Calculated properties

Task: estimate the r2SCAN result for La4RhGe2 in I-42d.
Answer: total spin moment per formula unit 0.00 μB

Q: What does r2SCAN give for NaBa3Eu3Si6O20 in Ama2?
A: The magnetic moment is 18.00 μB/formula unit.

Q: What does r2SCAN give for LaNi in Cmcm?
A: The magnetic moment per formula unit is 0.00 μB.

Q: What does PBEsol give for Ni5Co2Ag4 in Cm (remark: another spin order may be lower)?
A: The magnetic moment is 6.19 μB/formula unit.